Simulation summary

Formula	Space group	System	Functional	Remark	Result
MgCdZn2O4	R3m	-	PBEsol	-	E_f -1.61 eV/atom
KCN5O3	P2/c	-	r2SCAN	-	average QTAIM charge of K 0.90 e; average QTAIM charge of C 1.48 e; average QTAIM charge of N -0.16 e; average QTAIM charge of O -0.53 e
La3Ti4O12	Amm2	neutral H interstitial, 38-atom cell	WC	-	DOS within ~0.4 eV of EF 0.294 states/eV per atom
AgCaZn3	I4mm	-	r2SCAN	-	bare Drude plasma energy 6.86 eV; smallest principal value of unscreened ħω_p 6.05 eV; lowest plasmon energy ħω_pl 10.64 eV; quasi-static Q_LSPR (−ε1/ε2) at 633 nm 1.8; fraction of incident sunlight absorbed by an opaque specimen 19 %; daylight transmittance of a 10 nm film 34 %
K3S8Sc3Zr	R-3m	-	r2SCAN	-	calculated bandgap 1.84 eV
Cs2I4Ti	Fmmm	-	r2SCAN+U+rVV10	-	magnetization M 0.00 μB/atom
Hf3C2N	P-3m1	-	r2SCAN	without LO-TO splitting	highest-frequency Γ mode without LO–TO splitting 660 cm⁻¹
Br6CaCsPu	P-31c	-	r2SCAN+rVV10	-	energy above the ground-state hull 47 meV/atom; cohesion energy 3.81 eV/atom; density ρ 4.05 g/cm3; formation energy with SOC -2.058 eV/atom